Simulation summary

DFT (r2SCAN) predicts that TlAlF6 (R-3, #148) has a cell volume V (hexagonal axes) of 303.2 Å³ and a number of atoms in the cell of 24. r2SCAN+U gives Li2NiRhO4 (P2/m, #10) a cell volume V (Z = 1) of 72.16 Å³. DFT (r2SCAN) gives Rb2CdSnO4 (I-4) a cell volume V of 310.1 Å³, a number of atoms in the cell of 16 and a volume per atom of 19.38 Å³. hybrid DFT (HSE06) gives Nb2P3 (C2/m) a cell volume V (20 atoms) of 343.8 Å³ and a volume per atom of 17.19 Å³.